When K2Na2Zn3CdBi2Sb2 (Cm, No. 8) is calculated with r²SCAN, the average volume per atom is 29.4 Å3/atom.
When Pt2SnS6 (C2/m, No. 12) is calculated with r2SCAN+rVV10, the CBM effective mass is 0.76 m_0.
When AcMoO4Br (C2/m, No. 12) is calculated with r²SCAN, the average QTAIM charge of Ac is 2.38 e, the average QTAIM charge of Mo is 2.75 e, the average QTAIM charge of O is -1.10 e and the average QTAIM charge of Br is -0.74 e.
When ZrPtIn (P63/mmc, No. 194) is calculated with MS0, the heat of formation is -0.87 eV per atom.
When CuSi2BS6 (I-42d, No. 122) is calculated with HSE, the calculated energy band gap is 3.07 eV.
We ran r2SCAN+rVV10 on BaAg2SiTe3S (Cm, No. 8) and found that its mean Ag Bader volume is 24.2 Å3, its mean Ba Bader volume is 28.6 Å3, its mean Si Bader volume is 12.3 Å3, its mean Te Bader volume is 38.8 Å3 and its mean S Bader volume is 29.9 Å3.
We ran r2SCAN+rVV10 on RbTlClF (P3m1) and found that its calculated smallest direct gap is 4.06 eV and its calculated band gap including spin-orbit coupling is 3.75 eV.
When Be2Si2As3P (C2, No. 5) is calculated with r2SCAN shifted to the HSE06 gap, the calculated absorption onset energy minus bandgap is 1.32 eV, the photon energy at which the direct absorption coefficient reaches 10 μm⁻¹ is 3.51 eV, the direct contribution to the absorption coefficient at 589 nm is 0.023 per μm and the maximum theoretical PV efficiency for a 0.5-micrometer-thick absorber (direct absorption only) is 3.5 %.
When manganese silicon telluride (P-31c, No. 163) is calculated with HSE (remark: not the ground state), the net magnetic moment μ is 1.36 μ_B/atom.
When SmBCO (Sm-123) is calculated with r²SCAN, the incompressibility is 127 GPa.
We ran r²SCAN on a dilute Fe solute in NbAs (I41md) (remark: it replaces Nb) and found that its solution enthalpy at the solid solubility limit is 1.28 eV, its volume change is -2.2 Å³ per solute atom and its magnetic moment of the solute atom is 3.1 μB.
We ran GGA-PBEsol on wolframite-type GaTaO4 (P2/c) (-2.4% biaxial strain in the (001) plane) (remark: without LO-TO splitting) and found that its highest optical phonon frequency at Γ is 853 cm-1.
When BaYNi2P2 (P-3m1, No. 164) is calculated with r²SCAN, the 400–700 nm absorption cross section per volume of a sphere in water in the small-particle limit is 26 μm²/μm³ and the 700–1350 nm absorption cross section per volume of a sphere in water in the small-particle limit is 7.5 μm²/μm³.
When alpha-cesium tetraiodocadmate (P21/m, No. 11) is calculated with r2SCAN+rVV10, the shear modulus μ is 4.1 GPa, the tensile modulus is 10.9 GPa, the Poisson's ratio is 0.33, the crystallographic density Dx is 4.43 g/cm3, the hydrostatic bulk modulus is 10.2 GPa and the universal anisotropy index A^U is 4.4.
We ran r2SCAN+rVV10 on Tl2PdCl4 (P4/mmm, No. 123) (at 300 K) and found that its frequency at 50% cumulative lattice thermal conductivity is 22 cm-1 and its frequency at 90% cumulative lattice thermal conductivity is 70 cm-1.
When holes in Cd3SiO5 (P4/nmm) is calculated with HSE06+SOC, the peak relaxation-time-normalized power factor at 300 K is 27 ×10¹⁰ W/(m K² s), the peak relaxation-time-normalized power factor at 600 K is 59 ×10¹⁰ W/(m K² s) and the peak relaxation-time-normalized power factor at 900 K is 77 ×10¹⁰ W/(m K² s).